DFT results

rVV10 run on Hf₃Ti₂Se₈Te₂ [Cm] finished: unit cell volume (30 atoms) = 777.4 Å³
DFT-r2SCAN run on LaTaO₄ [Cmc2₁] finished: unit cell volume (Z = 4) = 329.0 Å³, volume per atom = 13.71 Å³
r2SCAN+rVV10 run on C₆H₉ClN₂O₆P₂ [P1̄] finished: unit cell volume = 522.1 Å³, number of atoms in the cell = 52
DFT-HSE06 run on TaNb₃Mo₃Pt [Pmmm] finished: unit-cell volume = 131.8 Å³, number of formula units Z = 1
DFT-r2SCAN run on Lu2ScB3O9 [C2/c] finished: unit cell volume (Z = 4) = 607.2 Å³, volume per atom = 10.12 Å³
DFT-r2SCAN run on LaCu₂O₄ [C2/m] finished: volume of the conventional unit cell = 372.7 Å³, number of atoms in the cell = 28, volume per atom = 13.31 Å³
rVV10 run on Ge₂V₂Te₅ [P3̄m1] finished: unit cell volume (9 atoms) = 244.7 Å³
DFT-r2SCAN run on BaCaCu₂Ag₂ [P3̄m1] finished: unit cell volume = 144.4 Å³, number of formula units Z = 1, volume per atom = 24.06 Å³